Calculations on zinc-blende CdO with r²SCAN + spin-orbit coupling (remark: The undoped crystal's own electrons and holes change the coefficient by 10 μV/K or more up to 10¹⁹ per cm³ at 300 K, up to 10²⁰ at 600 K and up to 10²⁰ at 900 K, and the second set's often at heavier doping and lower temperature too. Those values, of which some even have their sign reversed, hang on the gap, and on giving electrons and holes the same relaxation time. r2SCAN usually makes a gap too narrow. HSE06 gives these bands a gap of 0.97 eV) yield a 300 K conductivity-to-relaxation-time ratio (undoped) of 0.45 ×10¹⁸ per Ω m s, a 600 K conductivity-to-relaxation-time ratio (undoped) of 1.6 ×10¹⁸ per Ω m s and a 900 K conductivity-to-relaxation-time ratio (undoped) of 3.4 ×10¹⁸ per Ω m s.